At the DFT (r2SCAN) level, ScIrCuSi2 (space group I-4m2) shows a states at the Fermi level per eV per atom of its element (Sc 3d) of 0.94, a states at the Fermi level per eV per atom of its element (Ir 5d) of 0.74, a states at the Fermi level per eV per atom of its element (Cu 3d) of 0.22 and a states at the Fermi level per eV per atom of its element (Si 3p) of 0.34.
According to r²SCAN+rVV10, Zr4TiTe8 (space group R-3m) has a mean Bader basin volume (Zr) of 15.4 Å³, a mean Bader basin volume (Ti) of 12.4 Å³ and a mean Bader basin volume (Te) of 37.2 Å³.
At the DFT (r2SCAN) level, the (001) surface plane of Co2Ag2Cu (space group C2/m, No. 12) (11.0 Å thick layer) shows a density of states within about 0.2 eV of the Fermi level of 0.526 states/eV per atom, a spin polarisation near the Fermi level of -51.18 % and a largest spin moment on one atom of 2.011 μB.
According to r²SCAN+rVV10 with HSE06 band edges, a face-centered cubic Al(111)/rhombohedral ZnSnF6(01-12) Schottky contact (remark: this method failed a lab check: a barrier's change between two metals on one substrate) has an electron barrier of 0.11 eV and a hole barrier of 6.21 eV.